DFT results

Within r2SCAN + spin-orbit coupling, tetragonal Ag2BeSnSe4 (space group I-4, No. 82) is found to have a Δ_SO of 0.23 eV, a spin-splitting energy ΔE (VB) of 38 meV, a k-linear spin-splitting coefficient of the valence band of 0.41 eV Å and a spin splitting of the conduction band of 0.00 meV.